Compound; Symmetry; System; Functional; Remark; Result
scheelite-type LaAsO4; -; As vacancy; r2SCAN with HSE06 band edges; further charges may be stable; "zero-phonon transition energy for electron capture by the q = 0 defect 3.28 eV; configuration-coordinate crossing-point barrier for electron capture by the 0 charge state 0.00 eV"
Ra2InRuO6; Fm-3m; -; r2SCAN + SOC; -; magnetocrystalline anisotropy K 0.35 MJ/m³
SrCoPdO6; P-31m; -; r²SCAN; -; E_f -1.18 eV/atom
strontium iridium cadmium silicide Sr2Ir2CdSi; P4mm, tetragonal; -; PET-MAD-S 1.6 (machine-learned potential); -; highest zone-center phonon frequency of the computed cell 383.1 cm⁻¹